{"compound": "Fr2MnCl5", "space_group": "I4mm", "method": "r2SCAN+U+rVV10", "magnetic Curie temperature [K]": 19, "mean-field ordering temperature [K]": 24, "Curie–Weiss temperature [K]": 24, "magnon bandwidth [meV]": 6.3, "spin-wave stiffness constant D [meV Å²]": 26, "exchange stiffness coefficient [pJ/m]": 0.15}
{"compound": "BaPtOsO6", "space_group": "P312", "method": "r²SCAN", "magnetic Curie temperature [K]": 56, "mean-field ordering temperature [K]": 74, "Curie–Weiss temperature [K]": 74, "magnon bandwidth [meV]": 30}
{"compound": "Y2ScSb2", "space_group": "P4/mbm", "method": "r²SCAN", "magnetic Curie temperature [K]": 98, "mean-field ordering temperature [K]": 141, "Curie–Weiss temperature [K]": 136, "magnon bandwidth [meV]": 436}
{"compound": "MnP2S6", "space_group": "R3", "method": "r2SCAN+rVV10", "magnetic Curie temperature [K]": 115, "mean-field ordering temperature [K]": 178, "Curie–Weiss temperature [K]": 178, "magnon bandwidth [meV]": 45, "spin-wave stiffness constant D [meV Å²]": 120, "exchange stiffness coefficient [pJ/m]": 0.77}
{"compound": "WCrNiIr", "space_group": "Pmmm", "method": "r²SCAN", "magnetic Curie temperature [K]": 750, "mean-field ordering temperature [K]": 890, "Curie–Weiss temperature [K]": 890, "magnon bandwidth [meV]": 749}
{"compound": "TiVCrFe", "space_group": "P4mm", "method": "r²SCAN", "magnetic Curie temperature [K]": 1370, "mean-field ordering temperature [K]": 1940, "Curie–Weiss temperature [K]": -2440, "magnon bandwidth [meV]": 962}
{"compound": "CrMn2Rh", "space_group": "P4/mmm", "method": "r²SCAN", "remark": "may be wrong, to judge by measurements", "magnetic Curie temperature [K]": 2120, "mean-field ordering temperature [K]": 2950, "Curie–Weiss temperature [K]": -2570, "magnon bandwidth [meV]": 736}
{"compound": "La6TaO12", "space_group": "R-3", "method": "r²SCAN", "magnetic Curie temperature [K]": 79, "mean-field ordering temperature [K]": 114, "Curie–Weiss temperature [K]": 114, "magnon bandwidth [meV]": 715}
{"compound": "Ni3Ir", "space_group": "I4/mmm", "method": "r²SCAN", "magnetic Curie temperature [K]": 761, "mean-field ordering temperature [K]": 945, "Curie–Weiss temperature [K]": 920, "magnon bandwidth [meV]": 1180}
{"compound": "V4GeSiN2", "space_group": "P-6m2", "method": "r²SCAN", "magnetic Curie temperature [K]": 250, "mean-field ordering temperature [K]": 491, "magnon bandwidth [meV]": 384}